Simulation summary

| compound | space group | theory | vibrational entropy (50 K) [J/(mol K)] | vibrational entropy (100 K) [J/(mol K)] | vibrational entropy (200 K) [J/(mol K)] | vibrational entropy (298 K) [J/(mol K)] | vibrational entropy (600 K) [J/(mol K)] | vibrational entropy (1000 K) [J/(mol K)] |
|---|---|---|---|---|---|---|---|---|
| ordered Ga₀.₅Al₀.₅F₃ | R3̄, rhombohedral | r2SCAN | 2.8 | 15.2 | 46.4 | 74.0 | 134.4 | 183.2 |